* LaScTaIr2 [I-4m2]: DFT-r2SCAN absorption of a small sphere in water (400 to 700 nm) 14 μm²/μm³, absorption of a small sphere in water (700 to 1350 nm) 5.4 μm²/μm³
* YSrBa2S4 [P2/m, No. 10]: r2SCAN+rVV10 absorption of a small sphere in water (400 to 700 nm) 1.2 μm²/μm³, absorption of a small sphere in water (700 to 1350 nm) 28 μm²/μm³
* Al2Cu15Y2 [R-3m, No. 166]: DFT-r2SCAN absorption of a small sphere in water (400 to 700 nm) 23 μm²/μm³, absorption of a small sphere in water (700 to 1350 nm) 2.7 μm²/μm³
* Sc3Pd3Zn2 [P63/mcm]: DFT-r2SCAN absorption of a small sphere in water (400 to 700 nm) 24 μm²/μm³, absorption of a small sphere in water (700 to 1350 nm) 4.2 μm²/μm³
* Al4Au4La3 [Immm, No. 71]: DFT-r2SCAN absorption of a small sphere in water (400 to 700 nm) 25 μm²/μm³, absorption of a small sphere in water (700 to 1350 nm) 6.9 μm²/μm³
* CoNb2Ti2 [I4/mmm, No. 139]: DFT-r2SCAN absorption of a small sphere in water (400 to 700 nm) 12 μm²/μm³, absorption of a small sphere in water (700 to 1350 nm) 3.6 μm²/μm³
* Cu3LaLi4F12 [Im-3, No. 204]: r2SCAN+U absorption of a small sphere in water (400 to 700 nm) 0.10 μm²/μm³, absorption of a small sphere in water (700 to 1350 nm) 0.00 μm²/μm³
* In2Au9La3 [Immm, No. 71]: DFT-r2SCAN absorption of a small sphere in water (400 to 700 nm) 23 μm²/μm³, absorption of a small sphere in water (700 to 1350 nm) 4.5 μm²/μm³